Computed values

Formula & Space group & System & Method & Result \\
\hline
rhombohedral Li2Ca5As2S3 & R-3m & - & r2SCAN+rVV10 & formation energy -1.82 eV per atom \\
cubic Si3As4 & P-43m & - & r²SCAN & nearest neighbours (Si–As) 2.40 Å \\
Mg2Ni3Si5 & Cmc21 & - & r²SCAN & mean Bader charge (Mg) 1.65 e; mean Bader charge (Ni) -1.03 e; mean Bader charge (Si) -0.04 e \\
C14H18N2O5Zn & C2/c & - & r2SCAN+rVV10 & energy above hull 146 meV/atom; cohesive energy 4.75 eV/atom; density 1.89 g/cm³ \\
monoclinic Rb2(OH)Br & P21/m & - & r2SCAN+rVV10 & electron mass (at 9° from the normal to the bc plane) 0.39 m_e; electron mass (across that direction) 0.41 m_e \\
hexagonal C40 titanium disilicide & - & (0001) face & r²SCAN & surface energy 1.88 J/m² \\
CuSCN & P63mc & P on S's site & r2SCAN with HSE06 band edges & transition level above valence band (0/-1) 1.19 eV; transition level below conduction band (0/-1) 2.01 eV \\
monoclinic C10H12Br2O4 & P21/c & - & r2SCAN+rVV10 & electron mass (along c) 1.8 m_e; electron mass (along b) 6.7 m_e \\